Simulation summary

[MACE-MPA-0 (machine-learned potential)] Si5C4Ge (space group I-4m2): conventional cell volume = 243.2 Å³, number of formula units Z = 2
[DFT (LDA)] B2 NiMn (space group Pm-3m): conventional cell volume (Z = 1) = 22.61 Å³
[DFT (r2SCAN)] InTe (space group P63/mmc): conventional cell volume (Z = 4) = 299.7 Å³
[DFT (LDA)] TlCaSeCl (space group R3m): conventional cell volume (hexagonal axes, 12 atoms) = 331.1 Å³